| crystal | space group | case | functional | remark | result |
|---|---|---|---|---|---|
| In6BrCl5 | C2/m | - | r2SCAN+rVV10 | - | number of electrons in occupied 5s states per In atom 1.8; band center ε_5s − E_VBM of occupied In states -3.32 eV; number of electrons in occupied 5p states per In atom 0.9; number of electrons in occupied 4p states per Br atom 5.3; band center ε_4p − E_VBM of occupied Br states -3.36 eV; number of electrons in occupied 3p states per Cl atom 5.4 |
| Co3Cu5 | R-3m | - | PBEsol | - | mass density 9.38 g/cm3; E_compound − E_competing phases 38 meV/atom; DOS at the Fermi level 0.64 per eV per atom |
| Ti4CP2N | P-3m1 | - | PBEsol | - | atomic volume 12.0 Å3/atom |
| KNb3O8 | Cmcm | - | vdW-DF-cx | without LO-TO splitting | top zone-centre optical mode 971 cm^-1 |
| ordered BaCuSb0.5P0.5 | P-6m2 | - | r2SCAN+rVV10 | - | width of the hyperbolic region 0.07 eV; mean imaginary part of the interband dielectric function from 800 to 2500 nm 2.1 |
| ordered ZrCuSn0.5Si0.5As | P-4m2 | - | r2SCAN | - | CIE L* 76; redness (a*) 0.00; b* 3; CIELAB chroma C* 3 |
| YAlO3 | P2_1/m | - | LDA | doubtful | directionally averaged hole effective mass (harmonic mean) 1.952 m_0 |
| Li2Yb5O4(BO3)3 | P2_1/m | - | r2SCAN | - | theoretical E_gap 0.60 eV |
| Ba8W7N24Se | P1 | (111) surface | r2SCAN | - | surface energy σ 0.65 J m-2 |
| Ba2YbBiO6 | R-3 | - | r2SCAN | doubtful | D(E) averaged from about 0.4 eV below to about 0.4 eV above EF 1.175 states/eV per atom |
| NbTiMo2 | F-43m | in the NbWMo2 lattice | r2SCAN | - | electron-phonon coupling constant λ 0.661; electron mean free path λ (300 K) 4.337 nm |
| TlMn3AuTe4 | Ima2 | - | HSE06 | - | theoretical E_gap 1.72 eV |